First-principles data

* TaRe2C2 in P63/mmc: r2SCAN meta-GGA elastic shear modulus 220 GPa, Young's modulus E 552 GPa
* HoIrSi3 in I4mm: HSE06 hybrid DFT undoped electrical conductivity over relaxation time at 300 K 410 ×10¹⁸ per Ω m s, undoped electrical conductivity over relaxation time at 600 K 410 ×10¹⁸ per Ω m s, undoped electrical conductivity over relaxation time at 900 K 410 ×10¹⁸ per Ω m s
* rhombohedral Mg₂PtZn₃ in R-3m, #166: r2SCAN meta-GGA unscreened Drude plasma frequency ħω_p 6.06 eV, minimum unscreened plasma energy over polarizations 5.39 eV, lowest plasmon energy 11.89 eV, plasmonic quality factor −ε_1/ε_2 at 633 nm 0.56, solar absorptance of an opaque sample 33 %, luminous transmittance of a 10 nm thick film 23 %
* triclinic LaAg₂MnCl₈ in P-1, #2: r2SCAN+U+rVV10 Mn magnetic moment 3.83 μB